Calculated properties

CoNi12Cu3 (space group P4/mmm) by PET-OMat-S (machine-learned potential) => conventional cell volume 174.8 Å³, number of formula units Z 1
La3ZnO (space group Pm-3m) by r²SCAN+rVV10 => conventional cell volume (Z = 1) 125.0 Å³, volume per atom 25.00 Å³
Hf2ZrTiO8 (space group C222) by PET-OMat-S (machine-learned potential) => conventional cell volume 327.6 Å³, number of formula units Z 2
La6TeSe2S3 (space group C2/m) by r²SCAN+rVV10 => conventional cell volume 661.9 Å³, number of atoms in the cell 24, volume per atom 27.58 Å³
ZrTiMn2 (space group Fm-3m) by r2SCAN => conventional cell volume (16 atoms) 269.0 Å³, volume per atom 16.81 Å³
MgAl2GeN4 (space group Amm2) by PBEsol => conventional cell volume (16 atoms) 178.9 Å³
Mg6SiO8 (space group Fm-3m) by r2SCAN => conventional cell volume 573.0 Å³, number of atoms in the cell 60
Ag2Au5 (space group R-3m) by AM05 => conventional cell volume (hexagonal axes, Z = 3) 359.4 Å³
Pb7GeO8 (space group Cm) by rev-vdW-DF2 => conventional cell volume (Z = 2) 594.2 Å³, volume per atom 18.57 Å³
B20 MnSi by LDA => conventional cell volume (8 atoms) 87.21 Å³
SnSiSe4 (space group C2) by SevenNet-l3i5 (machine-learned potential) => conventional cell volume 812.8 Å³, number of formula units Z 4
GeWO5 (space group I4mm) by MACE-MPA-0 (machine-learned potential) => conventional cell volume 233.9 Å³, number of atoms in the cell 14
CsSn2I5 (space group P4/mmm) by r²SCAN+rVV10 => conventional cell volume 341.8 Å³, number of atoms in the cell 8, volume per atom 42.72 Å³
Ba4Bi2O (space group I4mm) by r²SCAN+rVV10 => conventional cell volume 519.1 Å³, number of atoms in the cell 14
PrPt5 (space group P6/mmm) by PBEsol => conventional cell volume (Z = 1) 107.7 Å³, volume per atom 17.95 Å³
SiC (space group Cm) by GFN1-xTB (tight binding) => conventional cell volume 134.6 Å³, number of formula units Z 6, volume per atom 11.22 Å³
Zr2Ag (space group I4/mmm) by PBE => conventional cell volume 128.9 Å³, number of atoms in the cell 6
YCu2ScTeSe3 (space group P3m1) by HSE06 => conventional cell volume 189.9 Å³, number of formula units Z 1
CuGaI2 (space group P3m1) by HSE06+D3 => conventional cell volume (Z = 1) 120.5 Å³
BaSrRu4Ge2AsP (space group Amm2) by r2SCAN => conventional cell volume (20 atoms) 399.1 Å³
AgInTeSe (space group I212121) by r²SCAN+D4 => conventional cell volume (16 atoms) 489.3 Å³
CsCl-type LaZn (space group Pm-3m) by LDA => conventional cell volume (2 atoms) 49.56 Å³
InGaSe2 (space group P-3m1) by LDA => conventional cell volume 208.2 Å³, number of atoms in the cell 8
Co4CuSe8 (space group F-43m) by PBEsol => conventional cell volume 932.3 Å³, number of atoms in the cell 52, volume per atom 17.93 Å³
BeZn3STe3 (space group R3m) by r²SCAN+SOC => conventional cell volume (hexagonal axes, Z = 3) 594.7 Å³
La2AgCu3 (space group Pmm2) by PBEsol => conventional cell volume (6 atoms) 125.1 Å³
LiSrAlF6 (LiSAF) by B3LYP => conventional cell volume 235.1 Å³, number of atoms in the cell 18
Ca12Al14O33 (space group I-4) by r²SCAN+rVV10 => conventional cell volume 1703 Å³, number of formula units Z 2
Si2As2H7 (space group P-1) by r2SCAN => conventional cell volume (Z = 2) 358.8 Å³
cubic perovskite BaNpO3 by r2SCAN => conventional cell volume (Z = 1) 85.42 Å³
CsYCdN2 (space group P-4m2) by PBEsol => conventional cell volume (5 atoms) 119.3 Å³
LaSc2Ni (space group P4/mmm) by PET-OMat-S (machine-learned potential) => conventional cell volume 91.84 Å³, number of atoms in the cell 4, volume per atom 22.96 Å³